Calculated properties

Within HSE06 hybrid DFT, HoPO₄ in I4₁/amd is found to have a c33 of 390 GPa, a c44 of 78.9 GPa and a c66 of 20.2 GPa.
WB4 in P63/mmc was studied in r2SCAN+D4, where its c33 equals 1032 GPa, its c44 equals 180 GPa and its c66 equals 234 GPa.
Within vdW-DF2, Ba4Ru3O10 in Cmce is found to have a c33 of 131 GPa, a c44 of 45.6 GPa and a c66 of 30.9 GPa.
Within rVV10, HfNbS₂Te₂ in P3m1 is found to have a c33 of 46.11 GPa, a c44 of 11.90 GPa and a νH of 0.244.